Simulation summary

crystal & symmetry & theory & remark & result \\
\hline
rhombohedral Lu₂Mg₃Pd₅ & R-3m & r2SCAN & - & conventional cell volume (hexagonal axes) 530.1 Å³; number of atoms in the cell 30; volume per atom 17.67 Å³ \\
2H-LiNbS₂ & - & vdW-DF & - & volume of the conventional unit cell (8 atoms) 133.4 Å³ \\
trigonal AgGaSeTe & P3m1 & PBE+D3(BJ) & - & volume of the conventional unit cell 223.0 Å³; number of formula units Z 2 \\
tetragonal Mg₃₀ZnNiO₃₂ & P4/mmm & r2SCAN+U & - & unit cell volume 595.2 Å³; number of atoms in the cell 64 \\
Ti5Cu & Cmmm & PET-MAD-S 1.6 (machine-learned potential) & - & cell volume (Z = 2) 193.3 Å³ \\
hcp yttrium & P6₃/mmc & PBEsol & - & volume of the conventional unit cell 62.50 Å³; number of atoms in the cell 2 \\
Sr2PtTeO6 & C2/m & PBEsol & - & cell volume V 275.4 Å³; number of formula units Z 2 \\
trigonal TaWN & P31m & r2SCAN-L & - & unit cell volume (9 atoms) 116.6 Å³ \\
HfZr2AuN & P4/mmm & MS-PBEl & - & unit cell volume 86.31 Å³; number of atoms in the cell 5 \\
trigonal Pu₂O₂Se & P-3m1 & MACE-MPA-0 (machine-learned potential) & - & unit-cell volume 91.78 Å³; number of formula units Z 1 \\
NaAlSe2 & I4/mcm & r2SCAN+rVV10 & - & unit cell volume (Z = 4) 361.6 Å³ \\
orthorhombic BaCoS₂ & Pmmn & r2SCAN & - & volume of the conventional unit cell 182.9 Å³; number of formula units Z 2 \\
rhombohedral Lu₃AlTe₆ & R-3 & MACE-MPA-0 (machine-learned potential) & - & unit cell volume (hexagonal axes) 957.6 Å³; number of formula units Z 3 \\
cubic KNa₂Bi & Fm-3m & LDA & - & volume of the conventional unit cell 449.8 Å³; number of atoms in the cell 16; volume per atom 28.11 Å³ \\
tetragonal TaW₇ & P-4m2 & PET-MAD-S 1.6 (machine-learned potential) & - & unit-cell volume 131.3 Å³; number of atoms in the cell 8 \\
rhombohedral Cs₂Pd₃H₂ & R-3m & r2SCAN & - & cell volume V (hexagonal axes, Z = 3) 495.8 Å³; volume per atom 23.61 Å³ \\
orthorhombic GaAlB₂As₄ & Pmm2 & rev-vdW-DF2 & - & unit cell volume 150.7 Å³; number of formula units Z 1; volume per atom 18.84 Å³ \\
C17H14S & P-1 & r2SCAN+rVV10 & - & unit cell volume 597.8 Å³; number of atoms in the cell 64; volume per atom 9.340 Å³ \\
rhombohedral yttrium oxybromide & R-3m & optPBE-vdW & - & unit-cell volume (hexagonal axes, 18 atoms) 388.0 Å³ \\
orthorhombic TaNbGe₄ & F222 & PET-MAD-S 1.6 (machine-learned potential) & - & unit cell volume 385.4 Å³; number of formula units Z 4 \\
cubic iron & Fm-3m & PBEsol & doubtful & cell volume V (4 atoms) 39.46 Å³; volume per atom 9.864 Å³ \\
monoclinic Zr₂Fe₂Cu & C2/c & PET-OMat-S (machine-learned potential) & - & conventional cell volume 313.2 Å³; number of atoms in the cell 20 \\
monoclinic RaBiO₂Br & C2/m & vdW-DF3-opt2 & - & cell volume 484.4 Å³; number of atoms in the cell 20; volume per atom 24.22 Å³ \\
hauerite (manganese disulfide) & - & PBE0 & - & volume of the conventional unit cell (12 atoms) 227.6 Å³; volume per atom 18.97 Å³ \\
tetragonal In₂GaP₃ & P-4m2 & r2SCAN & - & unit cell volume (12 atoms) 286.0 Å³; volume per atom 23.84 Å³ \\
orthorhombic PbSn₂S₃ & Immm & PBEsol & - & volume of the unit cell (Z = 2) 291.9 Å³; volume per atom 24.32 Å³ \\
MnTiTa13W13O77 & R3 & r2SCAN+rVV10 & - & volume of the unit cell (hexagonal axes) 4791 Å³; number of atoms in the cell 315 \\
tetragonal NaClF & I4/mmm & PBEsol+D3(BJ) & - & unit cell volume (Z = 4) 195.6 Å³ \\
trigonal Tl₂TiF₆ & P-3m1 & LDA & - & cell volume V 133.3 Å³; number of atoms in the cell 9 \\
NiAs-type scandium monotelluride & - & LAK & - & unit cell volume (Z = 2) 107.0 Å³; volume per atom 26.76 Å³ \\
rhombohedral Hg₅Se₄Te & R-3m & PBEsol & - & unit cell volume (hexagonal axes, 30 atoms) 709.1 Å³ \\
tetragonal Ti₃MoCu₂ & P4/mmm & PBEsol & - & volume of the unit cell 86.73 Å³; number of atoms in the cell 6; volume per atom 14.46 Å³ \\